Simulation summary

GGA-PBE gives hcp cesium a conventional cell volume (2 atoms) of 234.8 Å³ and a volume per atom of 117.4 Å³.
PET-MAD-S 1.6 (machine-learned potential) gives half-Heusler MgCuSb (F-43m) a cell volume of 236.1 Å³ and a number of formula units Z of 4.